Simulation summary

## Si$_2$ZrGeO$_8$ in I$\bar{4}$2m
PBEsol results
cell volume (24 atoms): 230.6 Å³